Calculated properties

r²SCAN gives B1 HfN a volume of the conventional unit cell of 92.95 Å³ and a number of formula units Z of 4.

SevenNet-l3i5 (machine-learned potential) predicts that SrPdO2 (space group P4/mmm) has a unit cell volume of 58.80 Å³, a number of atoms in the cell of 4 and a volume per atom of 14.70 Å³.